Calculated properties

We ran r2SCAN+rVV10 on YScC (C2/m) and found that its states at the Fermi level is 0.46 per eV per atom. When Au_Si in Hf₃Si₂ (P4/mbm) (1 in 12) is calculated with PBEsol, the substitution energy is 1.44 eV. When Pd₄LaCaSi₄ (P4/mmm) is calculated with r2SCAN, the width of hyperbolic range is 0.00 eV and the mean interband ε2 from 800 to 2500 nm is 32. We ran r2SCAN on ordered Nb₂W₀.₅Mo₂.₅ (P4/mmm) and found that its interband ε2 (0.5 eV) is 43, its interband ε2 (0.75 eV) is 34, its interband ε2 (1 eV) is 31, its interband ε2 (1.25 eV) is 34, its interband ε2 (1.5 eV) is 30 and its interband ε2 (2 eV) is 21. We ran r2SCAN+rVV10 on Fr₂SeCl₆ (Fm3̄m) and found that its mean electron effective mass is 0.70 m_e. We ran r2SCAN on YPdGe3 (Cmmm) and found that its formation energy is -0.59 eV/atom. We ran r2SCAN on Au₈Mg₂Sb (C2/m) and found that its mean Bader charge (Mg) is 1.64 e, its mean Bader charge (Au) is -0.48 e and its mean Bader charge (Sb) is 0.57 e. When V_Cu in stannite copper cadmium germanium selenide (I4̄2m) (in the growth that favours it most) is calculated with r2SCAN with HSE06 band edges, the formation energy with Fermi level in mid gap is 0.27 eV.